DFT results

SrMg2O3 (space group Immm) was studied in DFT (r2SCAN), where its ε(0) equals 14.1.
triclinic CsHIF₇ (space group No. 2) was studied in hybrid DFT (HSE06), where its electronic dielectric constant equals 2.17, its refractive index (RI) equals 1.47, its linear birefringence equals 0.030, its sub-gap reflectivity R equals 0.037 and its electronic polarizability αe equals 11.1 Å³ per formula unit.
trigonal Zn₃Si₂GeC₃S₃ (space group No. 157) was studied in DFT-PBEsol, where its D_calc equals 4.456 g/cm3, its mean NN distance equals 2.039 angstrom, its a-axis lattice constant equals 5.760 angstrom, its cell parameter along the c axis equals 5.930 angstrom, its average distance between Ge and its 3 nearest neighbours equals 2.053 angstrom and its average distance between Si and its 3 nearest neighbours equals 1.940 angstrom.
tetragonal FrNaCdSe₂ (space group No. 119) was studied in r2SCAN+rVV10 shifted to the HSE06 gap, where its RI at 589 nm (polarization ⊥ c) equals 2.46 and its refractive index at 589 nm for light polarized along c equals 2.52.